First-principles data

Task: estimate the GGA-PBEsol result for Hg1 Mg3 O4 (P3m1).
Answer: volume of the unit cell 104.9 Å³, number of formula units Z 1 and volume per atom 13.11 Å³

Q: What does PW91 give for Cu3VSe4 (P-43m)?
A: The unit-cell volume is 177.5 Å³, the number of formula units Z is 1 and the volume per atom is 22.19 Å³.

Q: What does PET-OMat-S (machine-learned potential) give for InSc (P4/mmm)?
A: The conventional cell volume is 45.17 Å³ and the number of formula units Z is 1.

Q: What does GGA-PBEsol give for Co1 Hf1 Sc1 (Ima2)?
A: The unit cell volume is 210.6 Å³ and the number of formula units Z is 4.